DFT results

DFT-r2SCAN gives Ni$_{3}$Ga$_{2}$S$_{2}$ (nickel gallium sulfide) in R$\bar{3}$m a lightness (L*) of 72, a CIELAB a* of 0.00, a b* value of 3 and a C*$_{ab}$ of 3. DFT-r2SCAN predicts that the Mg-Au-Zn compound Mg$_{3}$AuZn in Imma has a lightness (L*) of 88, a CIELAB a* of -1, a b* value of -1 and a C*$_{ab}$ of 2. DFT-r2SCAN gives the Ti-Ta-Bi compound Ti$_{2}$TaBi in P4/mmm a lightness (L*) of 78, a CIELAB a* of -3, a b* value of 3 and a C*$_{ab}$ of 4. DFT-r2SCAN gives the Zr-Pt-Zn compound ZrPtZn in Cmcm a lightness (L*) of 76, a CIELAB a* of 3, a b* value of 5 and a C*$_{ab}$ of 6. DFT-r2SCAN predicts that the Pt-Cu-Ag compound Pt$_{3}$CuAg$_{2}$ in P$\bar{3}$m1 has a lightness (L*) of 83, a CIELAB a* of 1, a b* value of 6 and a C*$_{ab}$ of 6. DFT-r2SCAN predicts that Co$_{2}$NiPdN (cobalt nickel palladium nitride) in P4/mmm has a lightness (L*) of 77, a CIELAB a* of 1, a b* value of 8 and a C*$_{ab}$ of 8. DFT-r2SCAN predicts that the Ca-Pd-Sn compound CaPd$_{2}$Sn in R$\bar{3}$m has a lightness (L*) of 74, a CIELAB a* of -2, a b* value of 9 and a C*$_{ab}$ of 9. DFT-r2SCAN predicts that ZrTi$_{5}$N$_{6}$ (zirconium titanium nitride) in C2/m has a lightness (L*) of 88, a CIELAB a* of -7, a b* value of 53 and a C*$_{ab}$ of 54. DFT-r2SCAN gives the Nb-Ir-Au compound Nb$_{2}$IrAu in P4/mmm a lightness (L*) of 80, a CIELAB a* of 0.00, a b* value of 1 and a C*$_{ab}$ of 1. DFT-r2SCAN predicts that the La-Pd-Ga-Sn compound La$_{2}$Pd$_{4}$GaSn$_{3}$ in P$\bar{4}$m2 has a lightness (L*) of 77, a CIELAB a* of -2, a b* value of 18 and a C*$_{ab}$ of 18. DFT-r2SCAN gives the Y-Mg-Ni compound YMg$_{3}$Ni$_{8}$ in R3m a lightness (L*) of 82, a CIELAB a* of -2, a b* value of 10 and a C*$_{ab}$ of 10. DFT-r2SCAN gives the Ni-Rh compound Ni$_{2}$Rh in Cmcm a lightness (L*) of 87, a CIELAB a* of 1, a b* value of 0.00 and a C*$_{ab}$ of 1. DFT-r2SCAN predicts that KPdBrF2 in Cmcm has a lightness (L*) of 79, a CIELAB a* of -4, a b* value of 9 and a C*$_{ab}$ of 10. DFT-r2SCAN predicts that the Rh-Ag-Zn compound Rh$_{2}$AgZn$_{9}$ in P4/mmm has a lightness (L*) of 81, a CIELAB a* of 3, a b* value of 11 and a C*$_{ab}$ of 12. DFT-r2SCAN gives the Sr-Ni-Al compound SrNiAl$_{9}$ in P6$_{3}$/mmc a lightness (L*) of 86, a CIELAB a* of 0.00, a b* value of -3 and a C*$_{ab}$ of 3. DFT-r2SCAN gives the Ca-Au compound CaAu$_{2}$ in Imma a lightness (L*) of 79, a CIELAB a* of -7, a b* value of 1 and a C*$_{ab}$ of 7. DFT-r2SCAN predicts that the Y-Rh-Pt-In compound Y$_{2}$Rh$_{3}$PtIn$_{2}$ in P3m1 has a lightness (L*) of 80, a CIELAB a* of 0.00, a b* value of 5 and a C*$_{ab}$ of 5. DFT-r2SCAN gives Mg3Ag in Pmmn a lightness (L*) of 92, a CIELAB a* of 1, a b* value of -1 and a C*$_{ab}$ of 2.